formula	symmetry	system	method	low-frequency dielectric constant
Sr2OPo	P4/nmm, tetragonal	+4.5% shear strain between [001] and [110]	DFT-PBEsol	14.3